DFT results

1. SnAlAgSc (space group Pmmm, No. 47): vdW-DF2 unit cell volume 85.90 Å³, number of formula units Z 1, volume per atom 21.48 Å³
2. Sb2Si2O7 (space group Fdd2): DFT (r2SCAN) unit cell volume (88 atoms) 1549 Å³
3. InBP2 (space group P-4m2, No. 115): rSCAN unit cell volume (Z = 1) 71.14 Å³, volume per atom 17.79 Å³
4. MgAg2SiTe4 (space group I-42m, No. 121): DFT (r2SCAN) unit-cell volume 500.2 Å³, number of formula units Z 2
5. CoTi (space group Immm, No. 71): DFT (PBEsol) cell volume V (12 atoms) 153.0 Å³
6. epsilon-Bi2O3 (space group Pccn): DFT (r2SCAN) unit cell volume (20 atoms) 363.5 Å³
7. AgLa3GeSe7 (space group P63, No. 173): DFT (r2SCAN) cell volume (Z = 2) 633.6 Å³
8. ordered NaBa0.5Sr0.5As (space group P-4m2, No. 115): PET-OMAD-S (machine-learned potential) unit-cell volume 193.3 Å³, number of atoms in the cell 6, volume per atom 32.22 Å³
9. TaY2N3O (space group Immm, No. 71): BEEF-vdW unit cell volume (Z = 2) 193.6 Å³
10. CuCa2Si (space group Amm2, No. 38): DFT (PBEsol) unit cell volume (Z = 2) 187.6 Å³
11. Cu9Mn2Sb (space group P4/mmm, No. 123): SevenNet-0 (machine-learned potential) cell volume (12 atoms) 158.2 Å³
12. magnesium tetraboride (MgB4) (space group Pnma, No. 62): DFT (PBE) unit cell volume 179.0 Å³, number of formula units Z 4
13. WNi8 (space group I4/mmm): DFT (r2SCAN) conventional cell volume (18 atoms) 196.7 Å³
14. Al3AgBa (space group I4mm, No. 107): PBEsol+U volume of the unit cell (Z = 2) 227.5 Å³, volume per atom 22.75 Å³
15. InCoHf2 (space group C2/m, No. 12): DFT (r2SCAN) volume of the unit cell 308.3 Å³, number of formula units Z 4
16. NbTa5N3 (space group Cm, No. 8): PET-MAD-S 1.6 (machine-learned potential) cell volume 240.7 Å³, number of atoms in the cell 18